We ran r²SCAN+D3(BJ) on Sc2CF2 in R-3m (+2.25% biaxial strain in the (0001) plane, other dimensions held) and found that its lowest q = 0 optical phonon frequency ν_opt (minus sign if imaginary) is 168.0 cm^-1.
When Hf₂NZn in R3̄m, No. 166 (-2.4% biaxial strain in the (0001) plane) is calculated with HSE, the lowest q = 0 optical phonon frequency ν_opt (minus sign if imaginary) is 117.4 cm^-1.
When Ba4SeS2Te in Pmmm (+1% uniaxial strain along [001]) is calculated with r²SCAN, the lowest q = 0 optical phonon frequency ν_opt (minus sign if imaginary) is 39.97 cm^-1, the mean high-frequency relative permittivity is 4.727 and the directionally averaged long-wavelength refractive index is 2.174.
When CuGaMgRh in Pmmm, No. 47 is calculated with HSE (remark: doubtful: it relaxed to a cell whose proportions differ from the given one's by over 8%), the lowest q = 0 optical phonon frequency ν_opt (minus sign if imaginary) is 68.62 cm^-1.